Simulation summary

According to DFT-PBE, monoclinic B1 Ba1 Be1 F7 (space group P2_1, no. 4) has a volume of the conventional unit cell (20 atoms) of 278.6 Å³.